DFT results

In(HF)(HF₂)F₂ [P1̄, #2] by optB86b-vdW => total magnetic moment 0.00 μB per formula unit
Pb₂CdV₆O₁₈ [R3m, #160] by PBE+U => total magnetic moment 0.00 μB per formula unit
Ba₂MnS₃ [Pnma, #62] by r²SCAN+rVV10 => total magnetic moment 0.00 μB per formula unit
BaGa₁₂O₁₉ [P6₃mc, #186] by r²SCAN => total magnetic moment 0.00 μB per formula unit
HgZr₄N₃ [R3m, #160] by r²SCAN => total magnetic moment 0.00 μB per formula unit
SnGe₂Te₃ [Cm, #8] by r²SCAN+rVV10 => total magnetic moment 0.00 μB per formula unit
Pb₂MoO₅ [Cc, #9] by r²SCAN => total magnetic moment 0.00 μB per formula unit
filled skutterudite LaRu₄P₁₂ by r²SCAN => total magnetic moment 0.00 μB per formula unit
InGaPS [P3̄m1, #164] by r²SCAN+rVV10 => total magnetic moment 0.00 μB per formula unit
Eu₃Ni₄In₄ [I4̄3m, #217] by PBE (remark: another spin order may be lower) => total magnetic moment 20.98 μB per formula unit
FeCo₄Mn [P3m1, #156] by AM05 (remark: doubtful) => total magnetic moment 7.27 μB per formula unit
Cs2Mn2V2O9 [R-3m] by r²SCAN+U => total magnetic moment 0.00 μB per formula unit